| Compound | Space group | Theory | Volumetric mass density [g/cm³] | Cohesion energy [eV per atom] |
|---|---|---|---|---|
| KMg4Sb3 | P4/mmm, no. 123 | GGA-PBE | 3.35 | 2.34 |